Calculated properties

Within r2SCAN, Sr2IrPtSi2 (P-4m2) (remark: doubtful: the cell and its end members may not have kept one structure) is found to have an energy of mixing from SrIrSi and SrPtSi in the P4/nmm structure of -4.113 meV/atom.